Simulation summary

Ti5Sb3P (P6_3/mcm) / DFT-r2SCAN / convex hull distance ΔE_hull: 50 meV/atom / cohesive energy: 4.57 eV atom⁻¹ / total density of states (TDOS) at EF: 0.70 per eV per atom / unenhanced Sommerfeld coefficient γ: 14.94 mJ/(mol K²) / density: 6.66 g/cc / energy of formation including the spin-orbit interaction: -0.743 eV atom⁻¹
YbPtGe2 (Immm) / DFT-r2SCAN / convex hull distance ΔE_hull: 0.0 meV/atom / cohesive energy: 4.72 eV atom⁻¹ / total density of states (TDOS) at EF: 0.53 per eV per atom / unenhanced Sommerfeld coefficient γ: 5.00 mJ/(mol K²) / density: 11.05 g/cc / energy of formation including the spin-orbit interaction: -0.856 eV atom⁻¹